1. Yb₃P₆O₆N₈ (space group P-3, No. 147): DFT (r2SCAN) formation energy -1.67 eV per atom